First-principles data

With PBE, we obtain for Ir4GeSi in R-3m a unit-cell volume (hexagonal axes) of 280.8 Å³ and a number of formula units Z of 3.
With PET-MAD-S 1.6 (machine-learned potential), we obtain for Al2PBi in R-3m a unit cell volume (hexagonal axes) of 247.1 Å³ and a number of formula units Z of 3.
With r2SCAN, we obtain for Sr3LaAl8 in Pmm2 a unit cell volume of 298.2 Å³ and a number of atoms in the cell of 12.
Calculations on BaMg7O8 in P-6m2 with rigid-ion Morse (force field) yield a unit-cell volume of 180.2 Å³ and a number of formula units Z of 1.
Calculations on In6AlP3As4 in R3m with mBEEF yield a unit cell volume (hexagonal axes, Z = 3) of 886.2 Å³ and a volume per atom of 21.10 Å³.
With PBEsol, we obtain for IrNi11 in P-62m a volume of the conventional unit cell (12 atoms) of 129.4 Å³.
Calculations on LaYCd6 in P4/mmm with SevenNet-0 (machine-learned potential) yield a cell volume V of 196.4 Å³ and a number of atoms in the cell of 8.
Calculations on CaY2Se4 in P2/m with r²SCAN+rVV10 yield a cell volume V of 195.8 Å³ and a number of formula units Z of 1.